compound & symmetry & functional & result \\
\hline
TaMoN₂ (tantalum molybdenum nitride) & P6̄m2, No. 187 & GGA-PBE & unit-cell volume (4 atoms) 42.27 Å³; volume per atom 10.57 Å³ \\
Ba₅Nb₂O₁₀ (barium niobium oxide) & P1, No. 1 & r²SCAN & unit-cell volume (17 atoms) 341.7 Å³ \\
Nb₂WMoO₈ (niobium tungsten molybdenum oxide) & C2/m, No. 12 & GGA-PBE & unit cell volume 279.1 Å³; number of formula units Z 2 \\
Ti₂MnNi₄Sb₄ (titanium manganese nickel antimonide) & I4̄2m, No. 121 & r2SCANh & unit cell volume (22 atoms) 401.3 Å³ \\
CaLu2Te4 & P2/m & r2SCAN+rVV10 & unit cell volume 230.4 Å³; number of atoms in the cell 7 \\
Mg & C2/m, No. 12 & GGA-PBE & cell volume 136.9 Å³; number of atoms in the cell 6 \\
Ba₂TiSnO₆ (barium titanium tin oxide) & P4/mmm, No. 123 & GGA-PBEsol & cell volume (Z = 1) 134.2 Å³ \\
ordered Hf₀.₇₅Zr₀.₂₅S₂ & P4̄2m, No. 111 & SevenNet-0 (machine-learned potential) & cell volume V (12 atoms) 245.9 Å³ \\